r2SCAN+rVV10 predicts that K2AgSbS4 in No. 34 has an energy above hull of 2 meV/atom, a cohesive energy of 3.30 eV/atom, a density of 3.44 g/cm³ and a formation energy with spin-orbit coupling of -0.779 eV/atom.

PBEsol predicts that the (010) surface of Sc2CoSi2 in C2/m (7.8 Å film) has a work function of 4.1 eV.

PET-OMat-S (machine-learned potential) predicts that TaHf7N4 in No. 156 (+0.8% biaxial strain in the (0001) plane) has a volume of 15 Å³ per atom.

r2SCAN gives Sr3Al2As4 in No. 15 (+1.5% biaxial strain in the (100) plane, other dimensions held) a lowest optical phonon at the zone centre (negative if imaginary) of 53.41 cm⁻¹, a mean electronic relative permittivity of 7.964 and a long-wavelength refractive index (mean over directions) of 2.822.